* TiAg3 (P6_3/mmc, no. 194), biaxially strained by -1% in the (0001) plane: HSE06 net magnetic moment μ 0.5 μB per atom